First-principles data

compound & symmetry & method & result \\
\hline
Pb4VSb3O13 & #8 & DFT-HSE06 & highest V on-site moment magnitude within atom-centered spheres 1.55 μB \\
Mg2FeMoO6 & P1 & DFT-HSE06 & highest Fe on-site moment magnitude within atom-centered spheres 3.35 μB \\
BaCu2Ge3O9·H2O & #63 & DFT-HSE06 & highest Cu on-site moment magnitude within atom-centered spheres 0.75 μB; highest O on-site moment magnitude within atom-centered spheres 0.13 μB \\
Fe3Cr2P6TeO24 & #146 & DFT-HSE06 & highest Fe on-site moment magnitude within atom-centered spheres 4.04 μB; highest Cr on-site moment magnitude within atom-centered spheres 2.54 μB \\
Na2BaWF8 (sodium barium tungsten fluoride) & #2 & DFT-HSE06 & highest W on-site moment magnitude within atom-centered spheres 0.91 μB \\
FrCuInF6 (francium copper indium fluoride) & #74 & DFT-HSE06 & highest Cu on-site moment magnitude within atom-centered spheres 0.83 μB \\
TiCl3 & P31 & DFT-HSE06 & highest Ti on-site moment magnitude within atom-centered spheres 0.81 μB \\
CaIr2O6 & P-31m & DFT-HSE06 & highest Ir on-site moment magnitude within atom-centered spheres 0.82 μB; highest O on-site moment magnitude within atom-centered spheres 0.26 μB \\
V2O2(AsO4) & #19 & DFT-HSE06 & highest V on-site moment magnitude within atom-centered spheres 1.46 μB; highest O on-site moment magnitude within atom-centered spheres 0.14 μB \\
Rb2MgMnCl6 (rubidium magnesium manganese chloride) & #166 & DFT-HSE06 & highest Mn on-site moment magnitude within atom-centered spheres 4.48 μB \\
ordered Ba0.75Sr1.25CuCoO6 & #8 & DFT-HSE06 & highest Co on-site moment magnitude within atom-centered spheres 2.79 μB; highest Cu on-site moment magnitude within atom-centered spheres 0.78 μB; highest O on-site moment magnitude within atom-centered spheres 0.30 μB \\
TlCrCl3 (thallium chromium chloride) & #62 & DFT-HSE06 & highest Cr on-site moment magnitude within atom-centered spheres 3.43 μB \\
Sr2HfIrO6 (strontium hafnium iridium oxide) & #12 & DFT-HSE06 & highest Ir on-site moment magnitude within atom-centered spheres 0.52 μB \\
Fe7O2F14 & #2 & DFT-HSE06 & highest Fe on-site moment magnitude within atom-centered spheres 4.07 μB; highest F on-site moment magnitude within atom-centered spheres 0.14 μB \\
MgVF6 (magnesium vanadium fluoride) & #2 & DFT-HSE06 & highest V on-site moment magnitude within atom-centered spheres 0.78 μB \\
NiMnO2F2 & P2/c & DFT-HSE06 & highest Mn on-site moment magnitude within atom-centered spheres 2.55 μB; highest Ni on-site moment magnitude within atom-centered spheres 1.73 μB \\